- rhombohedral gallium aluminum phosphide GaAlP2 (R3m): DFT (r2SCAN) electron Frohlich coupling 0.243, electron polaron binding 13 meV, electron polaron mass 0.35 m_e, hole Frohlich coupling 0.302, hole polaron binding 16 meV, hole polaron mass 0.56 m_e
- monoclinic CrO2F2 (P21/c): r2SCAN+rVV10 and r2SCAN electron Frohlich coupling 7.23, hole Frohlich coupling 11.2, mean longitudinal polar phonon 41 meV
- orthorhombic AlSiP3 (Pnma): DFT (r2SCAN) electron Frohlich coupling 0.263, electron polaron binding 11 meV, electron polaron mass 0.32 m_e, hole Frohlich coupling 0.362, hole polaron binding 15 meV, mean longitudinal polar phonon 42 meV
- monoclinic barium tin fluoride BaSn2F6 (C2/c): DFT (r2SCAN) electron Frohlich coupling 6.56, hole Frohlich coupling 12.5, mean longitudinal polar phonon 30 meV
- cubic intermetallic LaNiBi (F-43m): DFT (r2SCAN) electron Frohlich coupling 0.153, electron polaron binding 2.5 meV, electron polaron mass 0.55 m_e, hole Frohlich coupling 0.109, hole polaron binding 1.8 meV, hole polaron mass 0.35 m_e